First-principles data

cesium rubidium selenide Cs3RbSe2 [P-4m2, #115] by PBEsol → unit-cell volume 278.2 Å³, number of formula units Z 1
Pd2Cu2InSn [I4mm] by r2SCAN+rVV10 → cell volume (Z = 2) 196.4 Å³, volume per atom 16.37 Å³
rubidium potassium fluoride Rb2KF3 [C2/c, #15] by PBEsol → unit cell volume (Z = 4) 503.0 Å³
KScHf2O6 [Amm2] by r2SCAN → volume of the unit cell 272.5 Å³, number of formula units Z 2, volume per atom 13.63 Å³
Zr-Zn-Al compound Zr3ZnAl2 [P4/mmm, #123] by PET-MAD-S 1.6 (machine-learned potential) → conventional cell volume 113.1 Å³, number of formula units Z 1
CdZnGe2O6 [R3, #146] by PBE → unit cell volume (hexagonal axes) 333.1 Å³, number of atoms in the cell 30
Li5Mn2CrTi2O10 [C2/m, #12] by r2SCAN+U → unit cell volume 382.8 Å³, number of atoms in the cell 40
Ta-Pt-Cu compound TaPtCu [P-6m2, #187] by r2SCAN → volume of the conventional unit cell (3 atoms) 44.32 Å³
NaCuF3 perovskite by r2SCAN → cell volume V 231.8 Å³, number of atoms in the cell 20
sodium strontium phosphide NaSrP [P63/mmc, #194] by LAK → cell volume V (6 atoms) 151.0 Å³
zirconium tin oxide ZrSnO4 [C2/c, #15] by r2SCAN → conventional cell volume 275.2 Å³, number of atoms in the cell 24
AlGeTe [R-3m, #166] by vdW-DF-cx → unit cell volume (hexagonal axes) 502.9 Å³, number of formula units Z 6
AlPS4 [I-4, #82] by optB88-vdW → volume of the conventional unit cell (12 atoms) 266.1 Å³
silver copper bismuth antimonide Ag2Cu2BiSb [P-4m2, #115] by LDA → unit-cell volume (Z = 1) 115.9 Å³
Zn2HfSiO6 [R3] by MACE-MPA-0 (machine-learned potential) → volume of the conventional unit cell (hexagonal axes) 317.0 Å³, number of atoms in the cell 30, volume per atom 10.57 Å³
Cs3Rb3H3Br2Cl [Cm, #8] by AM05 → unit cell volume 901.2 Å³, number of formula units Z 2